Simulation summary

Q: What does r2SCAN meta-GGA give for SrInAsO [P63mc] (at 300 K)?
A: The lattice thermal conductivity is 5.1 W/(m K), the lattice contribution to thermal conductivity in the isotopically pure limit is 5.1 W/(m K), the lattice thermal conductivity κL for 100 nm grains is 3.4 W/(m K), the phononic thermal diffusivity is 3.1 mm²/s, the isochoric heat capacity per unit volume is 1.64 MJ/(m³ K) and the heat-capacity-weighted anharmonic linewidth (% of frequency) is 1.6.

Task: estimate the r2SCAN+rVV10 result for triclinic C10H14B2CdCl4N2O4 [P-1].
Answer: C45 10.7 GPa, C46 -5.8 GPa and C56 -3.1 GPa

Q: What does r2SCAN meta-GGA give for orthorhombic Mg3InSn2 [Cmmm]?
A: The ε2 at 3 eV excluding the intraband (Drude) term is 14 and the ε2 at 5 eV excluding the intraband (Drude) term is 1.9.

Q: What does r2SCAN+rVV10 give for monoclinic Co2PdTa4S12 [C2/m]?
A: The formation energy per atom is -0.99 eV/atom.

Task: estimate the r2SCAN meta-GGA result for orthorhombic Dy3AsS2 [Immm].
Answer: crystallographic density Dx 7.86 g/cm^3, ΔE vs. competing phases 0 meV atom⁻¹ and N(EF) 0.36 per eV per atom

Task: estimate the optB86b-vdW result for orthorhombic Ti2VSi2Ge [Cmmm].
Answer: density of electronic states g(E) within roughly 0.4 eV on either side of the Fermi level 0.679 states/eV per atom

Q: What does HSE03 give for trigonal Ti2N [P-3m1]?
A: The lowest optical-branch frequency at the BZ center (negative for an imaginary mode) is 206.4 cm-1.

Task: estimate the r2SCAN+U result for triclinic RaCoP2O7 [P-1].
Answer: V/N 13.7 Å^3/atom

Task: estimate the r2SCAN+rVV10 result for orthorhombic In2S3 [Pbam].
Answer: indium 5s occupation number per atom 0.9, occupied In 5s band center relative to the valence band maximum -5.73 eV, indium 5p occupation number per atom 1.5, sulfur 3p occupation number per atom 4.6 and occupied S 3p band center relative to the valence band maximum -2.11 eV

Q: What does r2SCAN+rVV10 give for monoclinic Zr2TiTe6 [C2/m]?
A: The ρλ along the worst axis is 93.9 ×10⁻¹⁶ Ω m².

Task: estimate the r2SCAN+rVV10 result for trigonal Rb2LiGaCl6 [P-3m1].
Answer: Li NQCC (absolute value) 0.053 MHz, highest pure quadrupole resonance frequency of lithium 0.027 MHz, principal EFG component Vzz at the Ga site -0.38 ×10²¹ V/m², gallium electric field gradient (EFG) asymmetry parameter 0.00, Ga NQCC (absolute value) 1.56 MHz and highest pure quadrupole resonance frequency of gallium 0.781 MHz

Task: estimate the r2SCAN+D3(BJ) result for hexagonal PCl3 [P63].
Answer: lowest optical-branch frequency at the BZ center (negative for an imaginary mode) 46.17 cm-1